Nb3TiN4 in Pm-3m, N 1s core level, reference: TiN, in space group 225 / r²SCAN / binding energy below the Fermi energy 397.60 eV / core-level shift (CLS) 0.43 eV / core-level binding energy shift due to initial-state effects 0.58 eV / final-state contribution to the CLS -0.15 eV